Task: estimate the MS2 result for tetragonal BiAgSiSe<sub>4</sub> (I-4).
Answer: unit-cell volume 382.9 Å³ and number of atoms in the cell 14

Task: estimate the PBE result for monoclinic Ho<sub>4</sub>B<sub>2</sub>O<sub>9</sub> (C2).
Answer: unit-cell volume 386.1 Å³, number of formula units Z 2 and volume per atom 12.87 Å³